| Crystal | Space group | System | Theory | Remark | Formation energy [eV/atom] | lab value |
|---|---|---|---|---|---|---|
| Ta4W5Sn | R-3m | - | DFT-r2SCAN | - | 0.0 | - |
| Na3Mn3SbP2 | P4/nmm | - | r2SCAN+rVV10 | - | -0.6 | - |
| RbY(TeO3)2 | Pnma | - | DFT-r2SCAN | - | -2.0 | - |
| caesium iodide (CsI) | I4/mmm | - | DFT-PBE | - | -1.5 | CsI (B2, Pm-3m): formation enthalpy -346.6 kJ/mol (298.15 K) |
| rubidium metazirconate (Rb2ZrO3) | Cmc2_1 | - | DFT-r2SCAN | - | -2.7 | - |
| BaThO3 | Imma | - | DFT-r2SCAN | - | -3.6 | - |
| BaAlGe | P-6m2 | - | r2SCAN+rVV10 | - | -0.6 | - |
| CsPd5TlTe2 | P4/mmm | - | r2SCAN+rVV10 | - | -0.5 | - |
| Cu3Ti-type Cu3Sn | - | no spin | DFT-r2SCAN | - | 0.0 | Cu3Sn (orthorhombic Cu3Ti type, Pmmn): formation enthalpy -32.8 kJ/mol |
| Ta2Os4IrSiB2 | P4/mbm | - | DFT-PBE | - | -0.5 | - |
| cadmium pyroborate (Cd2B2O5) | C2 | - | DFT-r2SCAN | - | -2.0 | - |
| magnesium ferrite (MgFe2O4) | R3m | - | DFT-r2SCAN | - | -2.0 | MgFe2O4 (magnesioferrite, inverse spinel, Fd-3m): formation enthalpy -1427 kJ/mol (298 K) |
| caesium tetrachlorogallate (CsGaCl4) | Pnma | - | r2SCAN+rVV10 | - | -1.8 | - |
| RbCoI4 | P-1 | - | r2SCAN+U+rVV10 | - | -0.6 | - |
| NaTcO(PO4) | Pna2_1 | - | DFT-r2SCAN | - | -2.1 | - |
| dicopper sulfide (Cu2S) | Cmcm | - | DFT-HSE06 | - | -0.3 | Cu2S (chalcocite, P21/c): formation enthalpy -0.276 eV/atom (298 K) |
| TaRuRhTi | P4mm | - | SCAN | doubtful: it includes the strain energy of another functional's geometry | -0.6 | - |
| Li3BaMg | C2 | - | DFT-r2SCAN | - | 0.0 | - |
| LiIn3P2S2 | P-4m2 | - | r2SCAN+rVV10 | - | -0.7 | - |
| Li2CuSn | F-43m | - | rVV10 | - | -0.3 | - |
| GeSiO4 | P-42_1m | - | DFT-HSE06 | - | -2.2 | - |
| β-zirconium nitride iodide | - | - | rev-vdW-DF2 | - | -1.5 | - |
| PdIn2Te3 | Immm | - | DFT-PBEsol | - | -0.3 | - |
| NaBaP | P-62m | - | r2SCAN+rVV10 | - | -1.0 | - |